Q: What does r2SCAN, harmonic give for NaCl-type ScSe?
A: The ratio of upper to lower edge energy of the lowest-energy phonon gap with the r2SCAN meta-GGA (taken as 1 if gapless) is 1, the zero-point energy (r2SCAN) is 28.6 meV per atom and the r2SCAN vibrational entropy at 298 K is 70.8 J/(mol K).

Q: What does r2SCAN, harmonic give for Zn2Ti3O8 (P-4)?
A: The ratio of upper to lower edge energy of the lowest-energy phonon gap with the r2SCAN meta-GGA (taken as 1 if gapless) is 1.22, the zero-point energy (r2SCAN) is 70.5 meV per atom and the r2SCAN vibrational entropy at 298 K is 266 J/(mol K).